Computed values

α-EuB2O4
functional: r²SCAN shifted to the HSE06 gap
computed absorption threshold measured from the band-gap energy: 1.07 eV
energy at which direct absorption first reaches 10 per micrometre: 3.63 eV
direct absorption coefficient at 589 nm: 0.00 per μm
theoretical maximum power conversion efficiency of a 0.5 μm thick solar cell from direct absorption: 3.4 %

Na3MgRu2O6 in P-1
functional: r²SCAN shifted to the HSE06 gap
computed absorption threshold measured from the band-gap energy: 0.04 eV
energy at which direct absorption first reaches 10 per micrometre: 1.60 eV
direct absorption coefficient at 589 nm: 24 per μm
theoretical maximum power conversion efficiency of a 0.5 μm thick solar cell from direct absorption: 31.7 %

ordered AgIn0.5Al0.5O2 in P-3m1
functional: r²SCAN shifted to the HSE06 gap
computed absorption threshold measured from the band-gap energy: 1.82 eV
energy at which direct absorption first reaches 10 per micrometre: 4.45 eV
direct absorption coefficient at 589 nm: 0.00 per μm
theoretical maximum power conversion efficiency of a 0.5 μm thick solar cell from direct absorption: 0.6 %

CsHg2VBr8 in P-1
functional: r²SCAN+rVV10 shifted to the HSE06 gap
computed absorption threshold measured from the band-gap energy: 0.75 eV
energy at which direct absorption first reaches 10 per micrometre: 3.85 eV
direct absorption coefficient at 589 nm: 0.00 per μm
theoretical maximum power conversion efficiency of a 0.5 μm thick solar cell from direct absorption: 3.7 %

Cu2SnS2 in Pm
functional: r²SCAN shifted to the HSE06 gap
computed absorption threshold measured from the band-gap energy: 0.31 eV
energy at which direct absorption first reaches 10 per micrometre: 2.22 eV
direct absorption coefficient at 589 nm: 7.6 per μm
theoretical maximum power conversion efficiency of a 0.5 μm thick solar cell from direct absorption: 23.9 %

TlCa2MnCl8 in P2/m
functional: r²SCAN+U+rVV10 shifted to the HSE06 gap
computed absorption threshold measured from the band-gap energy: 0.28 eV
energy at which direct absorption first reaches 10 per micrometre: 1.01 eV
direct absorption coefficient at 589 nm: 2.2 per μm
theoretical maximum power conversion efficiency of a 0.5 μm thick solar cell from direct absorption: 9.1 %

Hg3In4Cl4 in Amm2
functional: r²SCAN+rVV10 shifted to the HSE06 gap
computed absorption threshold measured from the band-gap energy: 0.32 eV
energy at which direct absorption first reaches 10 per micrometre: 1.75 eV
direct absorption coefficient at 589 nm: 22 per μm
theoretical maximum power conversion efficiency of a 0.5 μm thick solar cell from direct absorption: 22.3 %

Cs3AcNp2Te6 in C2/m
functional: r²SCAN+rVV10 shifted to the HSE06 gap
computed absorption threshold measured from the band-gap energy: 0.49 eV
energy at which direct absorption first reaches 10 per micrometre: 2.50 eV
direct absorption coefficient at 589 nm: 1.3 per μm
theoretical maximum power conversion efficiency of a 0.5 μm thick solar cell from direct absorption: 15.0 %

Na2FeSe2 in Ibam
functional: r²SCAN shifted to the HSE06 gap
computed absorption threshold measured from the band-gap energy: 0.12 eV
energy at which direct absorption first reaches 10 per micrometre: 2.28 eV
direct absorption coefficient at 589 nm: 0.00 per μm
theoretical maximum power conversion efficiency of a 0.5 μm thick solar cell from direct absorption: 17.9 %

Na6AuBr8 in I4/mmm
functional: r²SCAN+rVV10 shifted to the HSE06 gap
computed absorption threshold measured from the band-gap energy: 0.03 eV
energy at which direct absorption first reaches 10 per micrometre: 2.63 eV
direct absorption coefficient at 589 nm: 5.5 per μm
theoretical maximum power conversion efficiency of a 0.5 μm thick solar cell from direct absorption: 17.7 %

Ba3PbUS6 in R-3c
functional: r²SCAN+rVV10 shifted to the HSE06 gap
computed absorption threshold measured from the band-gap energy: 0.04 eV
energy at which direct absorption first reaches 10 per micrometre: 4.21 eV
direct absorption coefficient at 589 nm: 0.00 per μm
theoretical maximum power conversion efficiency of a 0.5 μm thick solar cell from direct absorption: 7.9 %

Rb2CeAg2S4 in C2/m
functional: r²SCAN+rVV10 shifted to the HSE06 gap
computed absorption threshold measured from the band-gap energy: 0.29 eV
energy at which direct absorption first reaches 10 per micrometre: 2.27 eV
direct absorption coefficient at 589 nm: 4.7 per μm
theoretical maximum power conversion efficiency of a 0.5 μm thick solar cell from direct absorption: 19.6 %

HgInGaTe4 in I-4
functional: r²SCAN shifted to the HSE06 gap + SOC
computed absorption threshold measured from the band-gap energy: 0.14 eV
energy at which direct absorption first reaches 10 per micrometre: 2.17 eV
direct absorption coefficient at 589 nm: 8.4 per μm
theoretical maximum power conversion efficiency of a 0.5 μm thick solar cell from direct absorption: 29.0 %

Cu2ZrTeSe2 in C2/m
functional: r²SCAN shifted to the HSE06 gap
computed absorption threshold measured from the band-gap energy: 0.35 eV
energy at which direct absorption first reaches 10 per micrometre: 1.80 eV
direct absorption coefficient at 589 nm: 16 per μm
theoretical maximum power conversion efficiency of a 0.5 μm thick solar cell from direct absorption: 16.9 %

CsBiCdTe3 in Cmcm
functional: r²SCAN shifted to the HSE06 gap + SOC
computed absorption threshold measured from the band-gap energy: 0.25 eV
energy at which direct absorption first reaches 10 per micrometre: 1.41 eV
direct absorption coefficient at 589 nm: 41 per μm
theoretical maximum power conversion efficiency of a 0.5 μm thick solar cell from direct absorption: 22.3 %

BaRuO5 in R-3c
functional: r²SCAN shifted to the HSE06 gap
computed absorption threshold measured from the band-gap energy: 0.11 eV
energy at which direct absorption first reaches 10 per micrometre: 2.32 eV
direct absorption coefficient at 589 nm: 0.00 per μm
theoretical maximum power conversion efficiency of a 0.5 μm thick solar cell from direct absorption: 17.3 %